DFT results

Ba2Sc2Bi2As (I4/mmm, #139) / r2SCAN+rVV10 / plasma frequency: 1.95 eV / rms Fermi velocity: 2.24 ×10⁵ m/s / resistivity times mean free path: 35.2 ×10⁻¹⁶ Ω m² / lowest plasma frequency: 1.24 eV / highest plasma frequency: 2.22 eV / resistivity times mean free path along best axis: 28.8 ×10⁻¹⁶ Ω m²
Sr2Zn3GaGe4 (P-4m2) / r²SCAN / shear modulus: 29.1 GPa / Young's modulus: 75.6 GPa / Poisson ratio: 0.30 / density: 5.89 g/cm³ / hydrostatic bulk modulus: 63.1 GPa / universal anisotropy index: 2.8
CaMg5Ge2O2 (Imm2, #44) / DFT-LDA / volume: 15.8 Å³ per atom
Ba3In2NpO9 (P-3m1, #164) / r²SCAN / electron mass (in the ab plane): 20 m_e / electron mass (along c): 46 m_e
YScIn2O6 (R3, #146), hole transport / HSE06 + SOC / Seebeck coefficient at 600 K (doping 1e+18 per cm³): 866 μV/K / Seebeck coefficient at 600 K (doping 1e+19 per cm³): 668 μV/K / Seebeck coefficient at 600 K (doping 1e+20 per cm³): 469 μV/K / Seebeck coefficient at 600 K (doping 1e+21 per cm³): 271 μV/K
CeFe2Al10 (Cmcm) / r²SCAN / bulk modulus: 96 GPa
Mn2Au4Ag3 (C2/m, #12) / r²SCAN / density of states within about 0.2 eV of the Fermi level: 0.295 states/eV per atom / spin polarisation near the Fermi level: -14.14 % / largest spin moment on one atom: 4.381 μB
Pd3AuBi6Sb2 (R-3) / r2SCAN+rVV10 / absorption of a small sphere in water (400 to 700 nm): 11 μm²/μm³ / absorption of a small sphere in water (700 to 1350 nm): 3.3 μm²/μm³
Zn17.1In15.8Sn8.8O58.3 glass / r2SCAN+rVV10 (remark: a learned potential made the glass; this method failed its lab check; its conductivities tend to be low) / Allen-Feldman thermal conductivity (600 K): 0.904 W/(m K)
InGaZnO4 glass, Ru dopant on an In site (Ru_In), mean over sites / r²SCAN (remark: the same calculation in HSE06 failed its lab check; a learned potential made the glass) / transition level above valence band (+3/+2): -0.36 eV / transition level above valence band (+2/+1): 0.76 eV / transition level above valence band (+1/0): 1.62 eV / transition level above valence band (0/-1): 2.71 eV
La2TiVO6 (P21/c, #14) / r2SCAN+U / Neel temperature: 33 K / mean field temperature: 50 K / Curie Weiss temperature: -92 K / magnon bandwidth: 13 meV / fastest magnon speed: 7.6 km/s / slowest magnon speed: 2.7 km/s
RuAl5 (P4/mmm, #123) / r²SCAN / density of states within about 0.2 eV of the Fermi level: 0.273 states/eV per atom / Drude plasma energy (mean over directions): 6.375 eV / Drude plasma energy (in the basal plane): 6.888 eV / Drude plasma energy (along c): 5.197 eV / resistivity times mean free path, ρλ (mean over directions): 12.43 10⁻¹⁶ Ω m² / resistivity times mean free path, ρλ (in the basal plane): 11.10 10⁻¹⁶ Ω m²